Computed values

r²SCAN+rVV10 predicts that Mg2BeB2C3 [Amm2] has a net moment per formula unit of 0.00 μB. r²SCAN+rVV10 gives erbium(III) chloride [P6_3/mmc] (remark: 4f moments left out) a magnetic moment of 0.00 μB/formula unit.